Sn<sub>3</sub>GeSe<sub>4</sub> in Cm, no. 8, under 0.5 GPa; r2SCAN; computed minimum direct energy gap 1.456 eV
Lu<sub>2</sub>C<sub>2</sub>N<sub>4</sub>O in C2/c, no. 15; HSE12; computed minimum direct energy gap 5.553 eV
ZnO in I4cm, no. 108, biaxially strained by -4.5% in the (110) plane, cell otherwise fixed; r2SCAN; computed minimum direct energy gap 1.491 eV; vs observed: unstrained ZnO (P63mc): band gap = 3.2 eV (300 K)
Ba4Bi2O in I4mm; HSE06; computed minimum direct energy gap 1.131 eV
8H-SiC in P6<sub>3</sub>mc, no. 186, under biaxial strain of -2.4% in the (11-20) plane; DD-PBE0; computed minimum direct energy gap 3.782 eV; vs observed: unstrained SiC (cubic, F-43m): smallest direct gap = 6.0 eV (300 K)
RbLiCl<sub>2</sub> (100) surface in P4/nmm, no. 129, slab thickness = 7.1 Å; HSE06; computed minimum direct energy gap 5.931 eV
cubic CaZrO3 in Pm-3m; LDA (VWN); computed minimum direct energy gap 3.533 eV
RbKS<sub>5</sub> in Cm, no. 8; LDA; computed minimum direct energy gap 1.280 eV
SrB<sub>2</sub>PbO<sub>6</sub> in R-3, no. 148, under biaxial strain of +1.5% in the (0001) plane; r2SCANh; computed minimum direct energy gap 4.079 eV
ZrSn2S6 in P-3m1, on the lattice of ZrSn2Se6; N12-SX; computed minimum direct energy gap 2.449 eV
Sr<sub>2</sub>AlTaO<sub>6</sub> in R-3, no. 148, at the lattice parameters of Ca<sub>2</sub>AlTaO<sub>6</sub>; HSE06; computed minimum direct energy gap 5.374 eV
BePbZn2S4 in I-42m, lattice fixed to that of BeHgZn2S4; r2SCAN; computed minimum direct energy gap 2.007 eV